Calculated properties

Within MS1, ScPd2Cd (Fm-3m, #225) is found to have a unit cell volume (Z = 4) of 275.7 Å³ and a volume per atom of 17.23 Å³.
Within r2SCAN, SrGa2Al4 (Cmmm) is found to have a unit cell volume (14 atoms) of 276.4 Å³.
YOBr (yttrium oxide bromide) (P4/nmm, #129) was studied in HSE06+D3, where its unit cell volume equals 115.2 Å³, its number of atoms in the cell equals 6 and its volume per atom equals 19.20 Å³.
Within GFN1-xTB (tight binding), In2Al2NP3 (C2, #5) is found to have a unit cell volume of 338.2 Å³, a number of formula units Z of 2 and a volume per atom of 21.14 Å³.
Within r2SCAN+rVV10, Ca(ClO4)2 (calcium perchlorate) (C2/c, #15) is found to have a unit cell volume of 569.8 Å³ and a number of formula units Z of 4.
VWN2 (Pmm2, #25) was studied in PET-OMat-S (machine-learned potential), where its unit cell volume equals 38.15 Å³ and its number of atoms in the cell equals 4.
HfTaPd10 (C2/m, #12) was studied in PBEsol, where its unit cell volume equals 360.9 Å³ and its number of formula units Z equals 2.
KTaO3 (Pm-3m) was studied in PBE, where its unit cell volume (Z = 1) equals 65.38 Å³.